Computed values

Q: What does r2SCAN+rVV10 give for Cs3Sn2Cl7 (cesium tin chloride) (I4/mmm)?
A: The hole mass (in the ab plane) is 0.14 m_e.

Task: estimate the r2SCAN+SOC result for Al4GaN2P3 (I-4m2).
Answer: theoretical band gap 0.2 eV

Task: estimate the r2SCAN+rVV10 result for C12H11NO3S2 (P-1).
Answer: electron density of states mass 2.6 m_e, effective density of conduction states at 300 K 1e+20 per cm³, distance to the next conduction band 0.47 eV, hole mass 4.4 m_e, hole density of states mass 5.7 m_e and effective density of valence states at 300 K 3.4e+20 per cm³

Task: estimate the HSE06 hybrid DFT result for AsNaNb2O8 (P2_1/c).
Answer: theoretical band gap 4.5 eV

Task: estimate the r2SCAN meta-GGA result for the (100) surface of B20 RuGe (P213) (ending in Ru over Ge).
Answer: outer atoms move out from slab middle (Ru) -0.29 Å

Q: What does r2SCAN meta-GGA give for Ag8In3 intermetallic (C2/m)?
A: The elastic constant (C46) is -0.2 GPa.

Q: What does HSE06 hybrid DFT give for gold-site antimony (Sb_{Au}) in Nb3Au2 intermetallic (I4/mmm) (1 in 10)?
A: The density of states within about 0.4 eV of the Fermi level is 0.445 states/eV per atom.

Task: estimate the r2SCAN meta-GGA result for SrLa2YCo intermetallic (P4/mmm).
Answer: volume 34 Å³/atom

Task: estimate the DFT (PBEsol) result for BaPtZnAl2 intermetallic (I4mm).
Answer: lowest optical phonon at the zone centre (negative if imaginary) 80.93 cm⁻¹, resistivity from phonons at 300 K (in the basal plane) 29.96 μΩ cm, resistivity from phonons at 300 K (along c) 56.91 μΩ cm, electron-phonon coupling constant λ 0.763 and electrons' mean free path at 300 K 3.866 nm

Q: What does r2SCAN with HSE06 band edges give for As on Ge's site in SrGeO3 (P-1) (site 2i at 0.24 0.2 0.86)?
A: The emission width at 300 K (hole capture at charge -1) is 0.73 eV.

Q: What does r2SCAN meta-GGA give for MnCo2Ni5 intermetallic (Fmm2)?
A: The plasma frequency is 5.67 eV, the rms Fermi velocity is 4.37 ×10⁵ m/s, the resistivity times mean free path is 9.85 ×10⁻¹⁶ Ω m², the lowest plasma frequency is 5.50 eV, the highest plasma frequency is 5.96 eV and the resistivity times mean free path along best axis is 7.81 ×10⁻¹⁶ Ω m².

Task: estimate the r2SCAN+rVV10 with HSE06 band edges result for a barium self-interstitial (Ba_{i}) in Ba2TiS4 (barium titanium sulfide) (P2_1/m) (remark: further charges may be stable).
Answer: unpaired electrons (charge +2) 0.00 and unpaired electrons (charge +1) 1

Q: What does r2SCAN + SOC give for n-type carriers in K2CuVS4 (potassium copper vanadium sulfide) (Fddd) (remark: The undoped crystal's own electrons and holes change the coefficient by 10 μV/K or more up to 10¹⁸ per cm³ at 900 K, and the second set's often at heavier doping and lower temperature too. Those values hang on the gap, and on giving electrons and holes the same relaxation time. r2SCAN usually makes a gap too narrow. HSE06 gives these bands a gap of 2.29 eV)?
A: The Seebeck coefficient at 600 K (doping 1e+18 per cm³) is -744 μV/K, the Seebeck coefficient at 600 K (doping 1e+19 per cm³) is -546 μV/K, the Seebeck coefficient at 600 K (doping 1e+20 per cm³) is -348 μV/K and the Seebeck coefficient at 600 K (doping 1e+21 per cm³) is -156 μV/K.

Task: estimate the r2SCAN meta-GGA result for LaPdSnGe (Cmcm).
Answer: mean Bader charge (La) 1.54 e, mean Bader charge (Pd) -0.84 e, mean Bader charge (Sn) -0.59 e and mean Bader charge (Ge) -0.11 e

Task: estimate the r2SCAN meta-GGA result for Mg2AgZn intermetallic (Pmmm).
Answer: elastic constant (C11) 79.5 GPa, elastic constant (C12) 54.2 GPa, elastic constant (C13) 59.0 GPa, elastic constant (C22) 76.7 GPa, elastic constant (C23) 60.1 GPa and elastic constant (C33) 74.6 GPa

Task: estimate the DFT (PBEsol) result for InGaAlN3 (indium gallium aluminum nitride) (P3m1) (-3% biaxial strain in the (11-20) plane).
Answer: lowest optical phonon at the zone centre (negative if imaginary) 87.98 cm⁻¹, mean lattice thermal conductivity at 300 K 65.67 W/(m K), lattice thermal conductivity across the c axis at 300 K 79.41 W/(m K), lattice thermal conductivity along the c axis at 300 K 38.19 W/(m K) and mean lattice thermal conductivity at 300 K with a single isotope of each element 67.47 W/(m K)